Computed values

Task: estimate the rVV10 result for CuC4N2H4Cl2 (C2/m) (at 1.5 GPa).
Answer: largest spin moment on one atom 0.541 μB

Task: estimate the mBEEF result for GdAgOSe (P4/nmm) (+4.5% biaxial strain in the (001) plane).
Answer: largest spin moment on one atom 6.822 μB, energy relative to the unstrained cell 33.19 meV/atom and mean in-plane stress, positive in tension 5.935 GPa